Calculated properties

Crystal; Symmetry; Method; Mean atomic volume [Å³/atom]
perovskite rubidium cobalt trifluoride; -; optB88-vdW; 14.1
CsCeAgS3; Cmcm; r2SCAN+rVV10; 27.4
AcScO2Se; P4mm; r2SCAN; 20.5
GaSbO4; P21/c; MACE-MPA-0 (machine-learned potential); 11.2
Mg2MnTi3O8; R3m; r2SCAN; 10.9
NaMnPO5; P-1; PBEsol; 10.5
ZnSi2P3; Imm2; r2SCAN; 18.7
KTl3Co2Cl8; P-3m1; r2SCAN+U+rVV10; 29.6